Simulation summary

According to r2SCAN+rVV10 with HSE06 band edges, MgCN2 (01-12) [R-3m] covered by GdSb (100) [Fm-3m], fit 2 (remark: this method failed a lab check: a barrier's change between two metals on one substrate; 4f levels left out) has an n-type SBH of 1.69 eV and a p-type SBH of 3.33 eV.

According to r2SCAN with hybrid band edges, a-Ca0.7Si0.3O1.3/InP (remark: a learned potential made the glass; this method failed its lab check) has a band offset CBM(insulator) − CBM(semiconductor) of 2.895 eV and a band offset VBM(semiconductor) − VBM(insulator) of 2.113 eV.

According to r2SCAN with HSE06 band edges, Fe on N-terminated diamond(001) (remark: this method failed its lab check) has an n-type SBH of 2.84 eV and a p-type SBH of 2.46 eV.

According to r2SCAN+rVV10 with HSE06 band edges, AgCoO2 (0001) [P63/mmc] covered by Fe3O4 (111) [Fd-3m] (remark: this method failed a lab check: a barrier's change between two metals on one substrate) has an n-type SBH of 1.50 eV and a p-type SBH of 1.29 eV.

According to r2SCAN+rVV10 with HSE06 band edges, monolayer HfS2 on Ni(111) (remark: this method failed a lab check: a barrier's change between two contacts, against spectra) has an n-type SBH of 0.335 eV and a p-type SBH of 1.72 eV.

At the r2SCAN+rVV10 with HSE06 band edges level, MoS2 (0001) [P63/mmc] covered by ScAl3 (111) [Pm-3m] (remark: this method failed a lab check: a barrier's change between two metals on one substrate) shows an n-type SBH of 0.55 eV and a p-type SBH of 0.89 eV.

According to r2SCAN+rVV10 with HSE06 band edges, Sr2Sn (101) [Pnma] covered by RuO2 (101) [P42/mnm] (remark: this method failed a lab check: a barrier's change between two metals on one substrate) has an n-type SBH of 0.393 eV and a p-type SBH of 0.135 eV.

At the r2SCAN with HSE06 band edges level, IrSi on Si(110), with segregated P (remark: this method failed its lab check) shows an n-type SBH of 0.35 eV and a p-type SBH of 0.77 eV.

At the r2SCAN+rVV10 with HSE06 band edges level, LiH (100) [Fm-3m] covered by Pt (100) [Fm-3m] (remark: this method failed a lab check: a barrier's change between two metals on one substrate) shows an n-type SBH of 0.373 eV and a p-type SBH of 3.59 eV.

At the r2SCAN with hybrid band edges level, a-Ta0.8Zn0.2O2.2/GaN (remark: a learned potential made the glass; this method failed a lab check: barrier for electrons) shows a band offset CBM(insulator) − CBM(semiconductor) of 1.457 eV.

According to r2SCAN+rVV10 with HSE06 band edges, Y6WO12 (11-20) [R-3] covered by LaBi (100) [Fm-3m] (remark: this method failed a lab check: a barrier's change between two metals on one substrate) has an n-type SBH of 0.561 eV and a p-type SBH of 3.86 eV.

At the r2SCAN with HSE06 band edges level, Si (110) with an Er2Pt overlayer (remark: this method failed its lab check; 4f levels left out) shows an n-type SBH of 0.43 eV and a p-type SBH of 0.69 eV.

At the r2SCAN+rVV10 with HSE06 band edges level, CdS (11-20) [P63mc] covered by TaO2 (110) [P42/mnm], fit 2 (remark: this method failed a lab check: a barrier's change between two metals on one substrate) shows an n-type SBH of 0.384 eV and a p-type SBH of 1.81 eV.

At the r2SCAN with HSE06 band edges level, GaP (001) with a NbPd3 overlayer (remark: this method failed its lab check) shows an n-type SBH of 1.15 eV and a p-type SBH of 1.09 eV.

According to r2SCAN+rVV10 with HSE06 band edges, SiO2 (100) [I-42d] covered by Ir (111) [Fm-3m] (remark: this method failed a lab check: a barrier's change between two metals on one substrate) has an n-type SBH of 3.77 eV and a p-type SBH of 4.05 eV.

At the r2SCAN+rVV10 with HSE06 band edges level, Ag2BaS2 (0001) [P-3m1] covered by TiGe2 (010) [Fddd] (remark: this method failed a lab check: a barrier's change between two metals on one substrate) shows an n-type SBH of 0.58 eV and a p-type SBH of 1.40 eV.